Simulation summary

r2SCAN with HSE06 band edges run on Pd3Rh/a-HfO2 (remark: a learned potential made the glass; doubtful) finished: hole barrier = 2.922 eV
r2SCAN with HSE06 band edges run on Tl3W/a-SiO2 (remark: a learned potential made the glass; doubtful) finished: hole barrier = 5.433 eV
r2SCAN with HSE06 band edges run on Sr3Tc/a-SiO2 (remark: a learned potential made the glass; doubtful) finished: hole barrier = 6.393 eV
r2SCAN+rVV10 with HSE06 band edges run on 1L-Bi2Te3 on a Ga(010) electrode (remark: this method failed a lab check: a barrier's change between two contacts, against spectra) finished: hole barrier = 1.37 eV
r2SCAN with hybrid band edges run on a-Si0.5Y0.5O1.5N0.17/4H-SiC stack (remark: a learned potential made the glass) finished: hole barrier = 1.76 eV
r2SCAN with HSE06 band edges run on crystalline Pd3Nb/a-HfO2, with 7 O/nm² at the interface (remark: a learned potential made the glass; doubtful) finished: hole barrier = 2.693 eV
r2SCAN with HSE06 band edges run on Co3In/a-ZrO2 (remark: a learned potential made the glass; doubtful) finished: hole barrier = 3.803 eV
r2SCAN with HSE06 band edges run on crystalline NbTaN2/a-ZrO2, with 2 O/nm² at the interface (remark: a learned potential made the glass; doubtful) finished: hole barrier = 3.80 eV